formula & space group & functional & zero-point shift of the gap [meV] & shift of the gap at 300 K from the static crystal's [meV] & change of the gap with temperature near 300 K [meV/K] \\
\hline
cubic NaZrReH$_6$ & F-43m & PBEsol's harmonic phonons, and in part a learned potential's expansion of a structure that it relaxed and DFT didn't & -425 & -594 & -1.052 \\